Simulation summary

L12 yttrium trialuminide by HSE => unit-cell volume 76.33 Å³, number of formula units Z 1
orthorhombic TaNbN2 [Imm2] by MACE-MPA-0 (machine-learned potential) => unit-cell volume 87.33 Å³, number of formula units Z 2